{"compound": "TiNb2Ir", "space_group": "Ama2", "method": "r2SCAN", "ε2 at 3 eV excluding the intraband (Drude) term": 17, "ε2 at 5 eV excluding the intraband (Drude) term": 13}
{"compound": "YbFe₂Ge₂", "space_group": "I4/mmm, tetragonal", "method": "r2SCAN", "ε2 at 0.5 eV excluding the intraband (Drude) term": 56, "ε2 at 0.75 eV excluding the intraband (Drude) term": 40, "ε2 at 1 eV excluding the intraband (Drude) term": 28, "ε2 at 1.25 eV excluding the intraband (Drude) term": 19, "ε2 at 1.5 eV excluding the intraband (Drude) term": 16, "ε2 at 2 eV excluding the intraband (Drude) term": 16}
{"compound": "Sr2Ni4SbAs3", "space_group": "P-4m2", "method": "r2SCAN", "ε2 at 0.5 eV excluding the intraband (Drude) term": 61, "ε2 at 0.75 eV excluding the intraband (Drude) term": 38, "ε2 at 1 eV excluding the intraband (Drude) term": 27, "ε2 at 1.25 eV excluding the intraband (Drude) term": 16, "ε2 at 1.5 eV excluding the intraband (Drude) term": 12, "ε2 at 2 eV excluding the intraband (Drude) term": 8.3}
{"compound": "CrRh2", "space_group": "P63/mmc", "method": "r2SCAN", "ε2 at 3 eV excluding the intraband (Drude) term": 21, "ε2 at 5 eV excluding the intraband (Drude) term": 7.0}
{"compound": "Zr₃Rh₂Ga₄", "space_group": "P6̄, hexagonal", "method": "r2SCAN", "ε2 at 3 eV excluding the intraband (Drude) term": 16, "ε2 at 5 eV excluding the intraband (Drude) term": 10}
{"compound": "MgTiNiCu", "space_group": "F-43m", "method": "r2SCAN", "ε2 at 0.5 eV excluding the intraband (Drude) term": 92, "ε2 at 0.75 eV excluding the intraband (Drude) term": 38, "ε2 at 1 eV excluding the intraband (Drude) term": 20, "ε2 at 1.25 eV excluding the intraband (Drude) term": 13, "ε2 at 1.5 eV excluding the intraband (Drude) term": 19, "ε2 at 2 eV excluding the intraband (Drude) term": 20}
{"compound": "TaW7", "space_group": "P4/mmm", "method": "r2SCAN", "ε2 at 0.5 eV excluding the intraband (Drude) term": 35, "ε2 at 0.75 eV excluding the intraband (Drude) term": 24, "ε2 at 1 eV excluding the intraband (Drude) term": 26, "ε2 at 1.25 eV excluding the intraband (Drude) term": 30, "ε2 at 1.5 eV excluding the intraband (Drude) term": 30, "ε2 at 2 eV excluding the intraband (Drude) term": 24}
{"compound": "Sc₂IO₆", "space_group": "P4₂/mnm, tetragonal", "method": "r2SCAN", "ε2 at 3 eV excluding the intraband (Drude) term": 3.3, "ε2 at 5 eV excluding the intraband (Drude) term": 1.4}
{"compound": "RhPdZn₂", "space_group": "P4/mmm, tetragonal", "method": "r2SCAN", "ε2 at 0.5 eV excluding the intraband (Drude) term": 15, "ε2 at 0.75 eV excluding the intraband (Drude) term": 19, "ε2 at 1 eV excluding the intraband (Drude) term": 21, "ε2 at 1.25 eV excluding the intraband (Drude) term": 23, "ε2 at 1.5 eV excluding the intraband (Drude) term": 22, "ε2 at 2 eV excluding the intraband (Drude) term": 18}
{"compound": "Y5In2Ga2", "space_group": "Cmce", "method": "r2SCAN", "ε2 at 3 eV excluding the intraband (Drude) term": 8.9, "ε2 at 5 eV excluding the intraband (Drude) term": 8.2}
{"compound": "TaCoCuAl", "space_group": "F4̄3m, cubic", "method": "r2SCAN", "ε2 at 3 eV excluding the intraband (Drude) term": 15, "ε2 at 5 eV excluding the intraband (Drude) term": 14}
{"compound": "Ir₂CoSi", "space_group": "Cmcm, orthorhombic", "method": "r2SCAN", "ε2 at 0.5 eV excluding the intraband (Drude) term": 55, "ε2 at 0.75 eV excluding the intraband (Drude) term": 37, "ε2 at 1 eV excluding the intraband (Drude) term": 28, "ε2 at 1.25 eV excluding the intraband (Drude) term": 23, "ε2 at 1.5 eV excluding the intraband (Drude) term": 23, "ε2 at 2 eV excluding the intraband (Drude) term": 20}
{"compound": "Hf₆CuAl₂", "space_group": "P6̄2m, hexagonal", "method": "r2SCAN", "ε2 at 0.5 eV excluding the intraband (Drude) term": 50, "ε2 at 0.75 eV excluding the intraband (Drude) term": 26, "ε2 at 1 eV excluding the intraband (Drude) term": 18, "ε2 at 1.25 eV excluding the intraband (Drude) term": 15, "ε2 at 1.5 eV excluding the intraband (Drude) term": 18, "ε2 at 2 eV excluding the intraband (Drude) term": 25}
{"compound": "Y₄PtAsSe₂", "space_group": "P2/m, monoclinic", "method": "r2SCAN", "ε2 at 0.5 eV excluding the intraband (Drude) term": 45, "ε2 at 0.75 eV excluding the intraband (Drude) term": 24, "ε2 at 1 eV excluding the intraband (Drude) term": 8.9, "ε2 at 1.25 eV excluding the intraband (Drude) term": 5.2, "ε2 at 1.5 eV excluding the intraband (Drude) term": 4.6, "ε2 at 2 eV excluding the intraband (Drude) term": 2.9}
{"compound": "Ca₂ZrPt₇P₃", "space_group": "I4̄m2, tetragonal", "method": "r2SCAN", "ε2 at 3 eV excluding the intraband (Drude) term": 14, "ε2 at 5 eV excluding the intraband (Drude) term": 8.8}
{"compound": "Y6AgSe5", "space_group": "C2/m", "method": "r2SCAN", "ε2 at 3 eV excluding the intraband (Drude) term": 3.4, "ε2 at 5 eV excluding the intraband (Drude) term": 5.9}
{"compound": "YbNi₄As₂", "space_group": "P4₂/mnm, tetragonal", "method": "r2SCAN", "ε2 at 3 eV excluding the intraband (Drude) term": 8.2, "ε2 at 5 eV excluding the intraband (Drude) term": 6.7}
{"compound": "ZnInGa₆", "space_group": "Pmm2, orthorhombic", "method": "r2SCAN", "ε2 at 0.5 eV excluding the intraband (Drude) term": 73, "ε2 at 0.75 eV excluding the intraband (Drude) term": 31, "ε2 at 1 eV excluding the intraband (Drude) term": 19, "ε2 at 1.25 eV excluding the intraband (Drude) term": 13, "ε2 at 1.5 eV excluding the intraband (Drude) term": 10, "ε2 at 2 eV excluding the intraband (Drude) term": 8.8}
{"compound": "clathrate-II RbNa₂Ge₁₇", "method": "r2SCAN", "ε2 at 3 eV excluding the intraband (Drude) term": 16, "ε2 at 5 eV excluding the intraband (Drude) term": 14}
{"compound": "LaMg₂Ge₂", "space_group": "I4/mmm, tetragonal", "method": "r2SCAN", "ε2 at 3 eV excluding the intraband (Drude) term": 14, "ε2 at 5 eV excluding the intraband (Drude) term": 8.8}
{"compound": "Sr2CaLaSe4", "space_group": "P2/m", "method": "r2SCAN+rVV10", "ε2 at 0.5 eV excluding the intraband (Drude) term": 0.10, "ε2 at 0.75 eV excluding the intraband (Drude) term": 0.54, "ε2 at 1 eV excluding the intraband (Drude) term": 1.1, "ε2 at 1.25 eV excluding the intraband (Drude) term": 0.53, "ε2 at 1.5 eV excluding the intraband (Drude) term": 0.92, "ε2 at 2 eV excluding the intraband (Drude) term": 0.48}
{"compound": "Y2Mg2Zn15", "space_group": "R-3m", "method": "r2SCAN", "ε2 at 3 eV excluding the intraband (Drude) term": 18, "ε2 at 5 eV excluding the intraband (Drude) term": 4.9}
{"compound": "Y₆GeTe₃S₂", "space_group": "C2/m, monoclinic", "method": "r2SCAN+rVV10", "ε2 at 3 eV excluding the intraband (Drude) term": 6.6, "ε2 at 5 eV excluding the intraband (Drude) term": 8.1}
{"compound": "Mg3RhSn2", "space_group": "Immm", "method": "r2SCAN", "ε2 at 0.5 eV excluding the intraband (Drude) term": 38, "ε2 at 0.75 eV excluding the intraband (Drude) term": 32, "ε2 at 1 eV excluding the intraband (Drude) term": 25, "ε2 at 1.25 eV excluding the intraband (Drude) term": 22, "ε2 at 1.5 eV excluding the intraband (Drude) term": 16, "ε2 at 2 eV excluding the intraband (Drude) term": 15}